HgCdSSe (P3m1)
functional: PBEsol
unit cell volume: 215.0 Å³
number of formula units Z: 2
volume per atom: 26.88 Å³